Compound, Symmetry, Case, Method, Remark, Result, measured
CuPdSbS3, "P2_12_12_1, #19", "Sb_{i} center, growth conditions giving the lowest defect formation energy", r²SCAN with HSE06 band edges, further charges may be stable, formation energy in the +1 charge state with the Fermi level at the valence band maximum 1.91 eV; formation energy in the 0 charge state with the Fermi level at the valence band maximum 3.23 eV; formation energy in the -1 charge state with the Fermi level at the valence band maximum 3.94 eV, -
Y2MgZr3N6, "C2/m, #12", -, r2SCAN, -, V_zz at the Y nucleus -2.21 ×10²¹ V/m²; EFG asymmetry (Y) 0.30; V_zz at the Mg nucleus -0.24 ×10²¹ V/m²; EFG asymmetry (Mg) 0.26; Mg NQCC (absolute value) 1.17 MHz; highest zero-field quadrupole resonance frequency of the Mg nuclei 0.345 MHz, -
CsRbPdSe2, Imm2, "(100) surface, 15.3 Å film", PBEsol, doubtful, work function φ 2.7 eV, -
BaV6O11, "P6_3/mmc, #194", -, r²SCAN0, -, site-resolved spin magnetic moment of V 1.55 Bohr magnetons, -
Rh3Cu5, "R-3m, #166", -, r2SCAN, -, unscreened free-carrier plasma energy ħω_p 5.32 eV; lowest unscreened intraband plasma energy over electric-field directions 4.90 eV; plasmonic figure of merit −ε′/ε″ at 633 nm 0.70; α_s (opaque sample) 27 %; light transmittance τ_v of a 10 nm layer 20 %; spectral width of the indefinite-permittivity range 0.00 eV, -
C9H12O8Zn, "P-1, #2", -, r²SCAN+rVV10, -, bulk modulus B 23 GPa, -
VMoO5, P4/n, at 300 K, r²SCAN+U+rVV10, -, force from third-order IFCs as % of that from second-order IFCs at classical thermal displacements 14; percentage share of four-phonon interactions in the scattering of heat-conducting phonons 8; percentage of lattice thermal conductivity from wave-like tunnelling 6, -
ZnMoO4, "C2/c, #15", -, HSE06, -, computed band-gap energy 4.1 eV, "ZnMoO4 (wolframite, P2/c): band gap = 3.22 eV"
Ca2Nb2O7, Cmc21, electrons, HSE06 + SOC, -, "S (300 K, doping 1e+18 cm⁻³) -620 μV K⁻¹; S (300 K, doping 1e+19 cm⁻³) -422 μV K⁻¹; S (300 K, doping 1e+20 cm⁻³) -232 μV K⁻¹; S (300 K, doping 1e+21 cm⁻³) -76 μV K⁻¹", -
Sr2ZnGa3Ge4, "P-4m2, #115", -, r2SCAN, -, average interband contribution to Im(ε) in the 800–2500 nm range 21, -
NbRuP (100) surface, "Pnma, #62", "Nb-terminated, with Ru beneath", r2SCAN, -, surface formation energy 2.9 J m-2, -
Pd4Cu3Au, Pmma, -, r2SCAN, -, D(E_F) with spin-orbit interaction 0.53 per eV per atom, -
TiSiC2, "P6_3mc, #186", -, TPSS, -, computed minimum direct energy gap 0.982 eV, -
SiO2(001) [P4_12_12] with a tetragonal AgYTe2(001) overlayer, -, -, r²SCAN+rVV10, -, shortest nearest-neighbour distance across the interface 2.06 Å, -
Nb6WSi, "Pm-3, #200", -, r²SCAN+rVV10, -, formation energy from the elements -0.2 eV atom⁻¹, -
CdMnInBr5, "C2/c, #15", -, r²SCAN+U+rVV10, -, mean atomic volume 32 Å³/atom, -
La6NbO12, R-3, -, r2SCAN, -, T_C 80 K; molecular-field ordering temperature 116 K; θ_CW 116 K; spin-wave bandwidth 726 meV, -
Pt(001) on LiYF4(112) (scheelite structure), -, -, r²SCAN+rVV10 with HSE06 band edges, -, Schottky barrier Φ_n 5.11 eV, -
ScZrTi2P2, "I4mm, #107", -, PBEsol, -, bulk modulus B 143 GPa, -
Zr2Ta4Ga3C3, "C2/c, #15", -, r2SCAN, -, nearest-neighbour Ta–C distance 2.15 Å; nearest-neighbour Zr–C distance 2.32 Å; nearest-neighbour Ta–Ga distance 2.80 Å, -
Cr3Si-type Mo3Si (210) surface, -, -, PBEsol, -, work function φ 4.5 eV, -
La3Rh4Zn7, "C2/m, #12", -, r2SCAN, -, Bader volume averaged over La sites 21.2 Å³; Bader volume averaged over Rh sites 21.8 Å³; Bader volume averaged over Zn sites 15.6 Å³, -
Ca2MgMoO6, "C2/m, #12", -, r2SCAN, -, convex hull distance ΔE_hull 20 meV atom⁻¹; E_coh 5.73 eV atom⁻¹; mass per unit volume 4.26 g/cm3, -
AlSiP, "P3m1, #156", -, r2SCAN, -, splitting of the top two valence bands 0.00 eV, -
Gd2Zn2SbAsO2, P4mm, -, r²SCAN shifted to the HSE06 gap, -, zero-frequency electronic refractive index 3.17; electronic dielectric constant 10.0; real part of the complex refractive index at 589 nm 3.80; static electronic birefringence 0.135; birefringence at 589 nm 0.310; energy at which direct absorption first reaches 1 per micrometre 1.90 eV, -
Gd3CuSnS7, P63, -, r²SCAN shifted to the HSE06 gap, -, computed optical absorption onset relative to E_g 0.20 eV; energy at which direct absorption first reaches 10 per micrometre 3.16 eV; α_direct at λ = 589 nm 0.00 per μm; limiting efficiency of a 0.5-micrometre-thick solar cell based on the direct absorption spectrum 7.5 %, -
C16H26B2N2O8, P1, -, r²SCAN+rVV10, -, stiffness matrix element C24 1.2 GPa; stiffness matrix element C25 -0.6 GPa; stiffness matrix element C26 -1.5 GPa; stiffness matrix element C34 -8.7 GPa; stiffness matrix element C35 -10.7 GPa; stiffness matrix element C36 3.6 GPa, -
Mg2Si, "Fm-3m, #225", -, r2SCAN, -, average on-site harmonic force constant for magnesium 74 N/m; average on-site harmonic force constant for silicon 116 N/m, -
Cd3BeS4, "P-43m, #215", -, r2SCAN, -, "peak electromechanical coupling k² of the shear thickness mode 1.8 %; maximum effective transverse piezoelectric coefficient e_31,f 0.23 C/m²; maximum energy harvesting figure of merit 0.66 GPa", -
Sc6SbS4, "Cmcm, #63", -, r2SCAN, -, shear elastic modulus 43 GPa, -
Pd2InGe, "P2_1/m, #11", -, r2SCAN, -, V_zz at the Pd nucleus -7.35 ×10²¹ V/m²; EFG asymmetry (Pd) 0.20; Pd NQCC (absolute value) 117 MHz; highest zero-field quadrupole resonance frequency of the Pd nuclei 34.9 MHz; V_zz at the In nucleus 8.27 ×10²¹ V/m²; EFG asymmetry (In) 0.41, -
Ni2WO5, "P-1, #2", -, r²SCAN+U, -, mass per unit volume 7.53 g/cm3; energy above the lowest-energy combination of other phases 47 meV atom⁻¹, -